Calculations on Sc2SbPO6 (R3m) with HSE06 hybrid DFT yield a computed lowest direct bandgap of 4.498 eV.